First-principles data

| formula | symmetry | theory | remark | net magnetic moment [μB/formula unit] |
|---|---|---|---|---|
| orthorhombic CaTi₂Ta₄N₁₀ | Amm2 | DFT (r2SCAN) | - | 0.00 |
| trigonal CoZn₄O₅ | P3m1 | PBE+U | other calculations of this phase find no net moment | 3.0 |
| K3YF6 | P21/c | DFT (r2SCAN) | - | 0.00 |
| tetragonal Ba₂RhPt₃In₄ | P4̄m2 | DFT (r2SCAN) | - | 0.26 |
| hexagonal TiPtIn | P6̄2m | AM05 | - | 0.23 |
| monoclinic AgCr₃O₈ | C2/m | r²SCAN+U | - | 0.00 |
| monoclinic Fe₅CrO₈ | C2/m | r²SCAN+U | - | 6.00 |
| triclinic ZnGa₂AlGeN₅ | P1 | DFT (r2SCAN) | - | 0.00 |
| Sr3As4 | Fdd2 | r²SCAN+rVV10 | - | 0.00 |
| Cu3SiTe3 | R-3 | DFT (r2SCAN) | - | 0.00 |
| orthorhombic Zr₂GeSi₃ | Amm2 | DFT (r2SCAN) | - | 0.00 |
| tetragonal Rb₂PtI₂Br₄ | I4/mmm | r²SCAN+rVV10 | - | 0.00 |
| orthorhombic Na₂MnCl₄ | Pbam | r²SCAN+rVV10 | - | 0.00 |
| monoclinic Fe₂Ir₃RhPt₃ | Cm | TM | not the ground state | 6.32 |
| orthorhombic AlGeAsO₆ | Pmn2₁ | r²SCAN+rVV10 | - | 0.00 |
| orthorhombic GdPt | Pnma | DFT (LDA) | in its own antiferromagnetic order | 0.00 |